Sc on AlGaN2(000-1) by r2SCAN with HSE06 band edges (remark: this method failed its lab check) -> barrier height Φ_Bn 1.45 eV, barrier height Φ_Bp 2.74 eV
tungsten(110)/potassium chloride (001) (rock salt type) stack by r2SCAN+rVV10 with HSE06 band edges -> barrier height Φ_Bn 2.43 eV
dinickel silicide contact to silicon(111), with Sn segregation by r2SCAN with HSE06 band edges (remark: this method failed its lab check) -> barrier height Φ_Bn 0.15 eV, barrier height Φ_Bp 0.97 eV
Er on Ga2AsSb(001) by r2SCAN with HSE06 band edges (remark: this method failed a lab check: a barrier's change between two contacts on one III–V crystal; this method failed a lab check: a barrier's change between two nitrides or other such compounds on Si or Ge; 4f levels left out) -> barrier height Φ_Bn 0.112 eV, barrier height Φ_Bp 0.299 eV
tantalum carbide contact to H-terminated diamond(110) by r2SCAN with HSE06 band edges (remark: this method failed its lab check) -> barrier height Φ_Bn 4.88 eV, barrier height Φ_Bp 0.41 eV
Zr5Ge3(0001) contact to tungsten disulfide (0001) by r2SCAN+rVV10 with HSE06 band edges (remark: this method failed a lab check: a barrier's change between two metals on one substrate) -> barrier height Φ_Bn 0.45 eV, barrier height Φ_Bp 1.05 eV
TaCr2 contact to aluminum nitride (0001) by r2SCAN with HSE06 band edges (remark: this method failed its lab check) -> barrier height Φ_Bn 2.96 eV, barrier height Φ_Bp 2.65 eV
zirconium disilicide (010) contact to BST50(110) [perovskite (100)] by r2SCAN+rVV10 with HSE06 band edges (remark: this method failed a lab check: a barrier's change between two metals on one substrate) -> barrier height Φ_Bn 0.199 eV, barrier height Φ_Bp 3.11 eV
CoGa3 contact to O-terminated diamond(110) by r2SCAN with HSE06 band edges (remark: this method failed its lab check) -> barrier height Φ_Bn 3.48 eV, barrier height Φ_Bp 1.82 eV
I4/mmm NbGa3(001) on Imma Zn2SnO4(001) [spinel (100)] by r2SCAN+rVV10 with HSE06 band edges (remark: this method failed a lab check: a barrier's change between two metals on one substrate) -> barrier height Φ_Bn 0.29 eV, barrier height Φ_Bp 2.52 eV
monolayer ZrSe3 on Tl(0001) by r2SCAN+rVV10 with HSE06 band edges (remark: the sheet didn't stay whole; this method failed a lab check: a barrier's change between two contacts, against spectra) -> barrier height Φ_Bn 0.442 eV, barrier height Φ_Bp 0.782 eV
lanthanum dihydride (111) contact to CaMg2Sb2(0001) by r2SCAN+rVV10 with HSE06 band edges (remark: this method failed a lab check: a barrier's change between two metals on one substrate) -> barrier height Φ_Bn 0.12 eV, barrier height Φ_Bp 1.06 eV
NbGa3(001) contact to trigonal silicon nitride (10-10) by r2SCAN+rVV10 with HSE06 band edges (remark: this method failed a lab check: a barrier's change between two metals on one substrate) -> barrier height Φ_Bn 4.63 eV, barrier height Φ_Bp 1.52 eV
tantalum(111) contact to barium tritelluride (101), coincidence cell 2 by r2SCAN+rVV10 with HSE06 band edges (remark: this method failed a lab check: a barrier's change between two metals on one substrate) -> barrier height Φ_Bn 0.386 eV, barrier height Φ_Bp 0.997 eV
NbAu2 on diamond(001) by r2SCAN with HSE06 band edges (remark: this method failed its lab check) -> barrier height Φ_Bn 4.08 eV, barrier height Φ_Bp 1.22 eV
molybdenum(110)–ML tungsten diselenide interface by r2SCAN+rVV10 with HSE06 band edges (remark: this method failed a lab check: a barrier's change between two contacts, against spectra) -> barrier height Φ_Bn 0.736 eV, barrier height Φ_Bp 1.01 eV